First-principles data

r²SCAN with HSE06 band edges gives an O monovacancy (V$_{O}$) in fergusonite lanthanum orthoniobate (site 8f at 0.15 0.29 0.66) (remark: further charges may be stable) a trap level E$_t$ − E$_v$ (+2/+1) of 3.65 eV, a trap depth E$_c$ − E$_t$ (+2/+1) of 1.72 eV, a trap level E$_t$ − E$_v$ (+1/0) of 3.85 eV and a donor ionization energy (+1/0) of 1.51 eV. r²SCAN+rVV10 predicts that Na$_2$Ca$_3$I$_8$ (C2/m) has a m$_e$* of 1.20 mₑ. HSE06 with spin–orbit coupling gives electron transport in arsenopyrite-type RuAsS a highest power factor normalised by the relaxation time at 300 K with a Seebeck coefficient of magnitude no less than 100 microvolts per K of 6.9 ×10¹⁰ W/(m K² s). r²SCAN+U shifted to the HSE06 gap gives K4FeO4 (P-1) a n$_∞$ of 1.76, an electronic part of the relative permittivity (ε$_{el}$) of 3.10, an index of refraction at 589 nm of 1.85, a long-wavelength Δn of 0.150, a birefringence at 589 nm of 0.214 and an absorption threshold for vertical transitions at α = 1 μm⁻¹ of 2.62 eV. r²SCAN gives Y$_3$MgRh$_8$ (R3m) a CIE L* of 85, a colour parameter a* of 1, a b* of 5 and a chroma C* of 5. r²SCAN+rVV10 shifted to the HSE06 gap predicts that Sr2SnTe3 (Immm) has a theoretical absorption onset relative to the band gap of 0.06 eV, an absorption threshold for vertical transitions at α = 10 μm⁻¹ of 1.69 eV, a direct absorption coefficient at 589 nm of 24 per μm and an ideal solar cell efficiency η (thickness L = 0.5 μm, direct absorption) of 28.1 %. r²SCAN predicts that NiAs$_2$O$_6$ (P-31m) has a cell volume per atom of 9.7 Å³/atom. r²SCAN predicts that HfZrGe4 (Amm2) has a theoretical band gap including spin-orbit coupling of 0.00 eV. r²SCAN predicts that AgMgF$_3$ (Pnma) has an electron effective mass along c of 0.48 mₑ, a conduction-band effective mass along a of 0.50 mₑ and an effective mass of electrons along the crystallographic b axis of 0.50 mₑ. r²SCAN+rVV10 gives Sn-W-Si-O glass (cation ratio Sn:W:Si = 72:18:10) (remark: a learned potential made the glass) a harmonic c$_V$ at 100 K of 0.157 J g⁻¹ K⁻¹, a harmonic c$_V$ at 150 K of 0.231 J g⁻¹ K⁻¹, a harmonic c$_V$ at 200 K of 0.290 J g⁻¹ K⁻¹, a harmonic c$_V$ at 250 K of 0.335 J g⁻¹ K⁻¹, a harmonic c$_V$ at 300 K of 0.369 J g⁻¹ K⁻¹ and a harmonic c$_V$ at 400 K of 0.415 J g⁻¹ K⁻¹. r²SCAN gives HfTiCu$_3$ (P4/nmm) a density of electronic states at ε$_F$ of 0.29 per eV per atom. r²SCAN with spin–orbit coupling predicts that electron transport in CsC$_2$N$_5$ (C2/c) (remark: The electrons are so heavy that they may hop rather than move in bands, which the calculation assumes) has a S (900 K, doping 1e+18 cm⁻³) of -791 μV/K, a S (900 K, doping 1e+19 cm⁻³) of -593 μV/K, a S (900 K, doping 1e+20 cm⁻³) of -394 μV/K and a S (900 K, doping 1e+21 cm⁻³) of -196 μV/K. r²SCAN gives Sr$_2$BiAlO$_5$ (Pc) a cell volume per atom of 16.3 Å³/atom. r²SCAN predicts that Na$_4$Sn$_2$Si$_3$O$_{12}$ (R-3c) has an in-plane (ab) electron effective mass of 0.42 mₑ and an electron effective mass along c of 0.44 mₑ. HSE06 predicts that W2O2(PO4)(P2O7) (P21/c) has a theoretical bandgap of 1.01 eV. HSE06 predicts that Rb3Ag2CeBr9 (C2/m) has a size of the largest magnetic moment inside any cerium atomic sphere of 0.99 Bohr magnetons, a size of the largest magnetic moment inside any bromine atomic sphere of 0.17 Bohr magnetons and a size of the largest magnetic moment inside any silver atomic sphere of 0.16 Bohr magnetons. r²SCAN gives LaNbNi$_2$Si$_2$ (P-6m2) a magnetic moment of 0.00 Bohr magnetons per atom. r²SCAN predicts that a Ta-for-Pd substitution (Ta$_{Pd}$) in L12 FePd$_3$ (1 in 24) has a max. atomic spin moment m$_s$ of 3.468 Bohr magnetons. r²SCAN predicts that the (101) surface of Cu2HgSiS4 (I-42m) has a surface formation energy of 0.46 J/m2. r²SCAN predicts that Ba$_3$PtAl$_{10}$O$_{20}$ (C2/m) has an energy offset between the first and second valence bands of 0.32 eV. r²SCAN predicts that Ti$_2$TaNi$_2$Al$_5$ (P4/mbm) has a mean net atomic charge of Ti from Bader analysis of 1.29 e, a mean net atomic charge of Ta from Bader analysis of -0.84 e, a mean net atomic charge of Ni from Bader analysis of -2.89 e and a mean net atomic charge of Al from Bader analysis of 0.81 e. r²SCAN with spin–orbit coupling predicts that Na$_4$Y$_3$BiO$_8$ (R-3m) has a magnitude of the valence-band spin splitting of 0.00 meV, a valence-band spin-splitting coefficient α of 0.00 eV Å, a SOC-induced conduction-band spin splitting of 0.00 meV and a spin-splitting parameter α of the conduction band of 0.00 eV Å. r²SCAN gives the (11-2) face of CuP$_2$ (copper diphosphide) (P2$_1$/c) a surface formation energy of 0.76 J/m2. r²SCAN+rVV10 gives L12 YbIn$_3$ a lattice parameter a of 4.571 Å. Measurements on it find a = 4.616 Å (ordered Cu3Au type). r²SCAN+rVV10 gives BaTeSe (Cc) a theoretical bandgap of 0.76 eV. r²SCAN+rVV10 predicts that Cs2K2OCl2 (I4/mmm) has a G of 5 GPa and a tensile modulus of 15 GPa. r²SCAN predicts that AlO (aluminium(II) oxide) (Immm) has a maximum phonon frequency at Γ (simulation cell) of 731.2 cm^-1. r²SCAN+rVV10 gives RaMnS$_2$ (Cmcm) an electron density-of-states effective mass of 0.78 mₑ, an effective density of states in the conduction band at 300 K of 1.7e+19 per cm³, a ΔE to next CB (same spin) of 0.26 eV, an effective mass of a hole (m*$_h$) of 2.6 mₑ, a hole DOS mass m$_{dh}$ of 5.2 mₑ and a N$_V$ (300 K) of 3e+20 per cm³. r²SCAN gives Y-for-Ni substitution at the NiSi$_{0.5}$Ge$_{0.5}$(10-1)/Si$_{0.5}$Ge$_{0.5}$(111) interface (1.88×10¹⁴ per cm²) (remark: another sort of site lies lower; a lone dopant may differ; an idealized interface; this method failed its lab check) a segregation energy from bulk NiSi$_{0.5}$Ge$_{0.5}$ of -2.05 eV and an n-SBH shift relative to the undoped interface of -0.10 eV. r²SCAN gives Mg8In3Sn2 (Cmmm) a theoretical band gap including spin-orbit coupling of 0.00 eV. Boltzmann equation in r²SCAN+U predicts that langbeinite-type Tl$_2$Ni$_2$(SO$_4$)$_3$ (temperature: 300) (remark: without scattering by spins) has a Tr(κ$_{ph}$)/3 at 300 K from the phonon Boltzmann equation at the r2SCAN+U level of 0.85 W/m-K, a lowest directional κ$_L$ at 300 K (r2SCAN+U, phonon BTE) of 0.85 W/m-K and a ratio of κ$_{ph}$ along the most conductive direction to that along the least conductive (300 K, Boltzmann equation, r²SCAN+U) of 1.00. r²SCAN gives Li$_3$Au$_4$Al (I4/mmm) an Au 5d contribution to N(E$_F$) in states per eV per Au atom of 0.068 and an Al 3p contribution to N(E$_F$) in states per eV per Al atom of 0.47.